{"compound": "tetragonal copper(I) sulfide", "system": "Zn_Cu center", "method": "DD-RSH-CAM", "charge-state transition level (1+/0) referenced to the VBM [eV]": 1.75, "charge-state transition level (1+/0) under the CBM [eV]": 0.02}
{"compound": "Ti3SnO8", "space_group": "No. 3", "method": "r2SCAN meta-GGA", "frequency of the most intense IR-active phonon [1/cm]": 372, "integrated intensity of the strongest infrared absorption band [km/mol]": 2500, "total IR intensity [km/mol]": 21495, "ω_LO,max [1/cm]": 827}
{"compound": "FeNpO4", "space_group": "No. 14", "method": "r2SCAN+U", "electron effective mass along the c axis [m0]": 1.7, "effective electron mass in the b direction [m0]": 2.2}
{"compound": "Ca2Au3Zn4Al", "space_group": "P-4m2", "system": "neutral Zn vacancy (site 3 of 3), 30-atom cell, from the pure elements", "method": "DFT (PBEsol)", "formation energy [eV]": 0.76}